Computed values

When PtPdGe2 (space group No. 31) is calculated with PBEsol+DMFT, the coefficient of the T-linear term in the electronic heat capacity is 2.400 mJ/(mol K²).